Calculated properties

zinc-blende AlAs (F-43m) by r2SCAN meta-GGA => cell volume V (8 atoms) 182.9 Å³